Na$_2$ZnGeO$_4$ in Pmn2$_1$ by HSE06 → conventional cell volume (Z = 2) 213.0 Å³
YW$_2$MoO$_8$ in P2/c by r2SCAN+U → cell volume V (Z = 2) 295.2 Å³